Calculated properties

At the DFT-r2SCAN level, GeLa4Ru4Si3 (space group I4mm) shows a conventional cell volume (24 atoms) of 522.7 Å³ and a volume per atom of 21.78 Å³.
According to DFT-r2SCAN, BNSc3 (space group P3m1) has a cell volume V of 78.05 Å³ and a number of formula units Z of 1.
At the DFT (LDA) level, monoclinic aluminium molybdate shows a conventional cell volume of 1969 Å³ and a number of formula units Z of 8.
According to PW91, spinel ZnGa2O4 (space group Fd-3m) has a volume of the unit cell of 607.2 Å³ and a number of atoms in the cell of 56.
According to r2SCAN+rVV10, rutile titania (space group P4_2/mnm) has a conventional cell volume (6 atoms) of 62.04 Å³ and a volume per atom of 10.34 Å³.
According to DFT-r2SCAN, AgGaS2 (space group Cc) has a volume of the conventional unit cell of 344.0 Å³ and a number of formula units Z of 4.
According to DFT-PBEsol, Ge3N2O3 (space group Cmc21) has a unit-cell volume of 347.5 Å³, a number of formula units Z of 4 and a volume per atom of 10.86 Å³.
At the r2SCAN+rVV10 level, Bi2C3Hf4In2 (space group P-3m1) shows a cell volume V (Z = 1) of 213.6 Å³ and a volume per atom of 19.42 Å³.